DFT results

r2SCANh gives BaW3O10 (space group P21/c) a unit cell volume of 782.9 Å³ and a number of formula units Z of 4.
PBEsol predicts that Ag2BiIn3 (space group Fmm2) has a unit-cell volume (Z = 4) of 550.7 Å³.
TM gives SSc2 (space group P-3m1) a volume of the unit cell (3 atoms) of 61.42 Å³.
r2SCAN+U+rVV10 gives Bi2FeO5 (space group Pnnm) a volume of the unit cell (Z = 8) of 875.5 Å³.
PBE predicts that InGa3Sb4 (space group P-43m) has a volume of the unit cell of 253.0 Å³, a number of formula units Z of 1 and a volume per atom of 31.62 Å³.
PBEsol gives CoNi (space group P-3m1) a volume of the conventional unit cell (Z = 2) of 41.58 Å³.
AM05 predicts that HfO8Ti2Zr (space group P-4m2) has a cell volume V of 153.0 Å³ and a number of atoms in the cell of 12.
r2SCANh gives MgCN2 (space group R-3m) a volume of the conventional unit cell (hexagonal axes, Z = 3) of 129.6 Å³.
r2SCAN+rVV10 gives thallium indium selenide (space group Fd-3m) a unit cell volume of 1686 Å³, a number of atoms in the cell of 64 and a volume per atom of 26.34 Å³.
HSE06 gives BiTa3O9 (space group P21/m) a volume of the unit cell (26 atoms) of 337.5 Å³.
r2SCAN gives F17K3Sr5Th (space group Pm) a volume of the conventional unit cell (26 atoms) of 409.8 Å³.
OFR2 gives AsGaNSb (space group Pmn21) a unit-cell volume of 155.9 Å³ and a number of formula units Z of 2.
RPBE predicts that hexagonal MnNiGe (space group P63/mmc) has a unit cell volume (Z = 2) of 78.58 Å³.
r2SCAN gives H2O4RbTa (space group Ama2) a unit cell volume of 435.5 Å³ and a number of atoms in the cell of 32.
SevenNet-l3i5 (machine-learned potential) gives La3LuO6 (space group P3m1) a cell volume of 156.5 Å³ and a number of atoms in the cell of 10.
r2SCAN gives HfPtSi2 (space group Pmn21) a cell volume of 123.0 Å³ and a number of formula units Z of 2.